| Compound | Space group | Method | Spin polarization of the current (negative for minority spin) [%] | Minimum plasma frequency over all directions [eV] | Intraband plasma frequency maximised over crystal directions [eV] | Bulk resistivity times mean free path, ρ0λ [10⁻¹⁶ Ω m²] | ρ × λ (best axis) [10⁻¹⁶ Ω m²] | ρλ along the worst axis [10⁻¹⁶ Ω m²] |
|---|---|---|---|---|---|---|---|---|
| LiNb2O4 | P-3m1 | r²SCAN | 0.00 | 0.73 | 3.28 | 20.7 | 14.4 | 175.5 |